DFT results

With DFT-r2SCAN, we obtain for ZrPd3Te2Se6 (P1, no. 1) a cell volume (12 atoms) of 284.3 Å³ and a volume per atom of 23.70 Å³.
With DFT-r2SCAN, we obtain for LiTiRuAs (F-43m, no. 216) a cell volume of 216.3 Å³, a number of formula units Z of 4 and a volume per atom of 13.52 Å³.